First-principles data

crystal & space group & functional & result \\
\hline
Pd$_{6}$PtAu$_{2}$Cd$_{9}$ & Cmmm, No. 65 & DFT (r2SCAN) & cell volume V (Z = 2) 623.9 Å³ \\
LiPdGa$_{2}$ & Fm$\bar{3}$m, No. 225 & MACE-MPA-0 (machine-learned potential) & cell volume V 236.2 Å³; number of formula units Z 4 \\
LaAg$_{2}$GeSb & P4/nmm, No. 129 & MACE-MPA-0 (machine-learned potential) & cell volume V 236.1 Å³; number of atoms in the cell 10 \\
TiWTa$_{4}$Al$_{18}$ & Cmmm, No. 65 & DFT-PBEsol & cell volume V (Z = 2) 740.0 Å³ \\
MoTaNb$_{2}$W$_{4}$ & C2/m, No. 12 & PET-OMat-S (machine-learned potential) & cell volume V 268.6 Å³; number of formula units Z 2 \\
Ta3NbV2AsP5 & Cm & MACE-MPA-0 (machine-learned potential) & cell volume V (24 atoms) 364.1 Å³; volume per atom 15.17 Å³ \\
chalcopyrite copper gallium disulfide & - & PBEsol+D3(BJ) & cell volume V 288.2 Å³; number of formula units Z 4 \\
ordered ZnGe$_{0.125}$Si$_{0.875}$Sb$_{0.5}$As$_{1.5}$ & P1, No. 1 & r2SCANh & cell volume V (32 atoms) 732.8 Å³; volume per atom 22.90 Å³ \\
Cs$_{2}$Ge$_{2}$SiO$_{7}$ & P$\bar{1}$, No. 2 & r2SCAN+rVV10 & cell volume V (Z = 2) 412.3 Å³ \\
La$_{2}$RhPtZn$_{4}$ & Amm2, No. 38 & DFT (r2SCAN) & cell volume V 318.9 Å³; number of formula units Z 2 \\
ZnPSeS$_{2}$ & C2/m, No. 12 & PET-OMAD-S+D3(BJ) (machine-learned potential) & cell volume V (20 atoms) 382.5 Å³ \\
Ag$_{8}$Sn & I4/mmm, No. 139 & r2SCAN+SOC & cell volume V (18 atoms) 322.6 Å³; volume per atom 17.92 Å³ \\